First-principles data

With r2SCAN meta-GGA, we obtain for monoclinic PtInGe (No. 12) a colour CIELAB (L*) of 79, a colour CIELAB (a*) of 2, a colour CIELAB (b*) of 3 and a colour CIELAB (C*) of 4.
With HSE06 hybrid DFT, we obtain for Na2Li2TiSe4 (I-42m) a theoretical least direct gap of 3.41 eV and a theoretical band gap with spin-orbit coupling of 3.13 eV.
With r2SCAN+rVV10, we obtain for tetragonal Cu₂WS₄(001) covered by fcc Au(100) (remark: this method failed a lab check: work of separation) a work of separation of 0.661 J/m².
With HSE06 hybrid DFT, we obtain for trigonal TiP₂O₆F₂(0001) (No. 147) (top layer F, then P, from the bulk band edges) a surface ionization energy of 9.70 eV.